Simulation summary

Crystal & Space group & System & Method & Result \\
\hline
CuMnAm2O6 & P21/c & - & r2SCAN+U & states at the Fermi level 0.24 per eV per atom \\
U2Ni3Si6 & Cmmm & - & r²SCAN & largest atomic moment 2.20 μB; magnetisation 0.00 T; size of the spin polarisation at Fermi level 0.00 % \\
Ca₂Pd₃ZnSn₄ & P4̄m2 & - & r²SCAN & wavelength (dip in reflectance) 460 nm; reflectance (dip in reflectance) 36 % \\
Pt₅GaP & P4/mmm & - & r²SCAN & unscreened plasma energy of free electrons 2.97 eV; least unscreened plasma energy over polarisations 2.78 eV; lowest plasmon 13.43 eV; sunlight absorbed by an opaque piece 41 %; daylight through a 10 nm film 13 %; width of hyperbolic range 0.00 eV \\
TaV₃Co₄Ge₄ & Pm & - & HSE & computed band gap 0.00 eV \\
L1₂-ordered Pt₃Ag & - & 600 K & r²SCAN & frequency below which heat is carried (50%) 61 cm-1; frequency below which heat is carried (90%) 120 cm-1 \\
MnFeRhGe & F4̄3m & -0.8% biaxial strain parallel to (111) & r²SCAN & density of states within about 0.2 eV of the Fermi level 0.634 states/eV per atom; mean Fermi velocity 2.092 10⁵ m/s; spin polarisation near the Fermi level 66.54 %; largest spin moment on one atom 3.346 μB; orbital moment of the most magnetic element 0.026 μB; energy relative to the unstrained cell 1.965 meV/atom \\
SrInSn & P6̄m2 & - & r²SCAN & electrons per atom (filled shells, Sn 5p) 3.3; band centre from the Fermi level (filled shells, Sn 5p) -2.75 eV \\